DFT results

In$_2$BiAs [I$\bar{4}$2d, no. 122] was studied in r²SCAN+rVV10, where its shear modulus of elasticity equals 22 GPa and its Young's modulus E equals 57 GPa.

A free-standing 2D crystal of PbBi$_2$Po$_4$ [R$\bar{3}$m, no. 166] (layer number N = 1) was studied in r²SCAN+rVV10, where its cleaving energy equals 0.40 J/m2.

Within DFT (r2SCAN), NaTbSe$_2$ [R$\bar{3}$m, no. 166] is found to have a r2SCAN electron-phonon coupling constant λ at a doping of 0.1 electrons per atom of 0.29, an ω$_{log}$ (r2SCAN, electron doping of 0.1 e/atom) of 11.9 meV, a r2SCAN-based critical temperature for superconductivity in anisotropic theory under n-type doping of 0.1 electrons per atom of 0.0 K and a r2SCAN superconducting T$_c$ for n-type doping of 0.1 electrons/atom of 0.0 K.

Rb$_2$AgCuCl$_4$ [Fddd, no. 70] was studied in r²SCAN+rVV10, where its energy above hull (E$_{hull}$) equals 66 meV/atom, its cohesive energy (E$_{coh}$) equals 3.19 eV atom⁻¹ and its density equals 3.62 g/cm^3.

A (11$\bar{2}$0)-oriented slab of Ba$_4$CaTe$_5$ (t$_{film}$ ≈ 10 Å, surface ∥ parent {110}_cubic) was studied in DFT-PBEsol, where its electron affinity equals 2.62 eV.

C$_6$H$_4$Cl$_8$N$_2$P$_4$ [P2$_1$/c, no. 14] was studied in r²SCAN+rVV10, where its electron effective mass equals 1.80 mₑ.

The (0 0 1) surface plane of Zr$_4$N$_3$ [C2/m, no. 12] (Zr termination above N, Zr and N) was studied in DFT (r2SCAN), where its perpendicular relaxation of the outermost zirconium atoms away from the slab's central plane equals -0.15 Å.

Within hybrid DFT (HSE06), Na$_2$ThSnTe$_4$ [P2/m, no. 10] is found to have a calculated direct band gap of 1.32 eV, a calculated E$_g$^SOC of 1.10 eV and a calculated E$_g$^dir (with SOC) of 1.28 eV.

Hf7Te8 [P4mm] was studied in r²SCAN+D4, where its exfoliation energy equals 21.5 meV/Å² and its non-dispersion part of the exfoliation energy equals 8.9 meV/Å².

Rb$_3$Cu$_2$InF$_9$ [C2/m, no. 12] was studied in hybrid DFT (HSE06), where its calculated energy gap for one spin direction equals 3.75 eV.

Within DFT (r2SCAN), the (010) surface of CoNi2 [C2/c] (11.0 Å film) is found to have a magnetization M of 1.13 μ_B/atom.

CSe2 [R-3c] (at 1 GPa) was studied in r²SCAN+D3(BJ), where its electron effective mass equals 1.39 mₑ.

Within r²SCAN with spin–orbit coupling, InAl3As4 [P-43m] is found to have an intrinsic Seebeck coefficient at 900 K of -259 uV/K.

Interstitial H in β-Ga2O3 [C2/m] (in the growth that favours it most) was studied in r²SCAN with HSE06 band edges, where its formation energy (E$_F$ = E$_g$/2) equals -0.09 eV.

The (10$\bar{1}$1) surface plane of Ni$_2$AuIn$_4$ [R$\bar{3}$m, no. 166] (film thickness 10.7 Å) was studied in DFT-PBEsol, where its surface energy equals 0.91 J/m2.

RhZn$_{13}$ [C2/m, no. 12] was studied in DFT (r2SCAN), where its width of the hyperbolic frequency range equals 0.00 eV and its mean interband ε″ (800–2500 nm) equals 40.

Within DD-RSH-CAM, interstitial O (O(i)) in CdSO4·H2O [P2_1/c] is found to have a (1+/0) defect level above the top of the valence band of 2.59 eV, a donor ionization energy (1+/0) of 5.73 eV, an acceptor ionization energy (0/1−) of 4.84 eV, a (0/1−) defect level below the bottom of the conduction band of 3.48 eV, a (1−/2−) defect level above the top of the valence band of 6.27 eV and a (1−/2−) defect level below the bottom of the conduction band of 2.05 eV.

Cu2BeSiTe4 [I-42m] was studied in hybrid DFT (HSE06), where its calculated direct band gap equals 1.10 eV, its calculated E$_g$^SOC equals 0.65 eV, its density equals 5.56 g/cm^3 and its energy relative to competing phases equals 19 meV/atom.

Within DFT-PBEsol, MgSbSe$_2$I [C2/m, no. 12] is found to have a ⟨ε$_∞$⟩ of 9.811 and a polarization-averaged long-wavelength refractive index of 3.132.

Within r²SCAN+rVV10, beta-Sb$_2$Te$_3$ [C2/m, no. 12] is found to have a worst-axis resistivity scaling figure of merit ρ$_0$ × λ of 347 ×10⁻¹⁶ Ω m².

Within hybrid DFT (HSE06), Sr on La's site in rhombohedral LaAlO3 [R-3c] is found to have a M$_{tot}$ (q = +1) of 2 μB, a M$_{tot}$ (q = 0) of 1 μB and a M$_{tot}$ (q = -1) of 0 μB.

Within DFT (r2SCAN), HfRh8Sb2 [Immm] is found to have a Hf 5d partial density of states at the Fermi level per eV per Hf atom of 0.16, a Rh 4d partial density of states at the Fermi level per eV per Rh atom of 0.82, a Sb 5s partial density of states at the Fermi level per eV per Sb atom of 0.018 and a Sb 5p partial density of states at the Fermi level per eV per Sb atom of 0.17.

Within r²SCAN with HSE06 band edges, F on O's site in LaVO4 [P21/c] (site 4e at 0.39 0.22 0.12) (remark: further charges may be stable) is found to have a photoluminescence linewidth at room temperature for recombination of a valence-band hole with the defect in charge state 0 of 0.73 eV.

Within DFT (r2SCAN), Fe3NS2 [I-4m2] (remark: the magnetic order is undecided) is found to have a maximum magnetic moment on an individual atom of 3.14 μB, a J$_s$ of 0.00 T and a Fermi-level spin polarization magnitude of 0.00 %.